Calculated properties

We ran r2SCAN + spin-orbit coupling on C₁₄H₉NOS in #4 and found that its valence-band spin splitting is 0.00 meV and its conduction-band spin splitting Δc is 0.00 meV.
When Ag₂Mg₆Sr in #123 is calculated with r2SCAN, the absorption cross section per particle volume (C_abs/V) for a small sphere immersed in water, 400 to 700 nm is 11 μm²/μm³ and the absorption cross section per particle volume (C_abs/V) for a small sphere immersed in water, 700 to 1350 nm is 2.3 μm²/μm³.
We ran r2SCAN on In₆PtSi₂O₉ in #225 (for T = 300 K) and found that its median heat-carrier MFP is 27 nm, its median group speed of heat-conducting phonon modes is 2.7 km/s and its median heat-carrier lifetime is 8.2 ps.
We ran r2SCAN on ZrW2AlC2 in P63/mmc and found that its elastic shear modulus is 121 GPa and its Young modulus is 310 GPa.
When Ga₂At₃ in #141 (biaxial ε∥ = +0.75%, (110) plane) is calculated with PET-MAD-S 1.6 (machine-learned potential), the lowest optical phonon frequency at Γ (imaginary shown as negative) is -40.23 1/cm.
When C₆H₄Br₂O₂Se in #7 (at 1.5 GPa) is calculated with DD-r2SCANH, the calculated direct band gap is 5.170 eV.
We ran revTPSS on In₆Rh₄Sc₃Zr₃ in #38 (at 16 GPa) and found that its calculated band gap is 0.00 eV.
We ran r2SCAN on V3RuRh4 in Amm2 and found that its bulk modulus B is 256 GPa.
We ran r2SCAN on Ni₂NbB₂ in #139 and found that its reflectance at 450 nm is 45 %, its reflectance at 550 nm is 55 %, its reflectance at 633 nm is 56 % and its reflectance at 650 nm is 56 %.
We ran PBEsol on Rh₂La₂Sb in #71 and found that its lowest optical phonon frequency at Γ (imaginary shown as negative) is 72.04 1/cm, its electron-phonon coupling constant λ is 0.542 and its average distance an electron travels between collisions at 300 K is 3.822 nm.
When PtSb (101̄0)/ZnSnP₂ (101) is calculated with r2SCAN+rVV10, the d_min (film–substrate) is 2.35 Å and the interfacial dipole shift is 0.320 eV.
We ran r2SCAN+rVV10 on Pm-3m BaZrO3(100) on Pm-3m RuAl(100) (remark: an idealized interface; this method failed its lab check) and found that its clamped-ion inverse interface capacitance is -2.0 m²/F and its interface contribution to EOT (frozen ions) is -0.7 Å.
When MoSi₂(001)/Si(110) junction with Pt replacing Mo at the interface (areal density 1.59 × 10¹⁴ cm⁻²) is calculated with r2SCAN (remark: a lone dopant may differ; an idealized interface; this method failed its lab check), the Schottky barrier height change for electrons relative to the clean interface is 0.02 eV.
We ran r2SCAN on In₃NiSr₃ in #12 and found that its principal EFG component Vzz at the Ni site is 0.98 ×10²¹ V/m², its asymmetry parameter of the electric field gradient at Ni is 0.55, its unsigned quadrupole coupling constant (QCC) of Ni is 3.84 MHz and its highest Ni NQR frequency is 2.02 MHz.
We ran r2SCAN on Al₄IrRh in #12 and found that its formation enthalpy is -0.83 eV per atom.
We ran r2SCAN on Nb₂SiC in #194 (spin-orbit: if heavy) and found that its logarithmic average phonon frequency ω_log in r2SCAN, including any spin-orbit correction is 30.2 meV, its London magnetic penetration depth of the defect-free crystal (r2SCAN plus any SOC correction) is 53 nm, its ξ_clean (r²SCAN, incl. spin-orbit coupling correction, if any) is 2624 nm and its λep⟨(ħω)²⟩ in r²SCAN, including any correction for spin–orbit coupling is 610 meV².
As measured, CdS (P63mc) has a surface ionisation energy of 7.21 eV. When rock-salt cadmium sulfide (3 1 1) in #225 (top layer half a layer of S, then Cd, from the bulk band edges) is calculated with r2SCAN, the surface ionization potential (IP) is 5.75 eV.
We ran r2SCAN+rVV10 with HSE06 band edges on Li_Cd in Cd₄SeS₃ in #31 (Wyckoff position 2a at (0, 0.16, 0), chemical potentials most favourable to the defect) (remark: further charges may be stable) and found that its defect formation energy at mid-gap is 0.44 eV.
When Co₈Zr₃Hf in #160 is calculated with r2SCAN, the N(EF) including spin-orbit coupling is 0.57 per eV per atom and the spin-orbit-corrected cohesive energy E_coh is 5.22 eV per atom.
We ran r2SCAN on Zr₁₄Al₃Ca₂N₁₉ in #156 and found that its formation enthalpy is -1.84 eV per atom.
We ran r2SCAN + spin-orbit coupling on VZn₂Tl₃F₉ in #164 and found that its orbital moment μL of V for spins parallel to the c axis is -0.021 Bohr magnetons and its m_orb(V) for M ∥ a is -0.022 Bohr magnetons.
We ran PBEsol on Ba3In2O6 in I4/mmm and found that its effective mass of electrons is 0.31 mₑ.
We ran HSE06 on ScLiSi₂O₆ clinopyroxene in #15 and found that its calculated min. direct gap is 7.23 eV.
We ran HISS on GaAg₂CaS₄ in #121 (fixed SrAg₂GaS₄ cell) and found that its calculated band gap is 0.00 eV.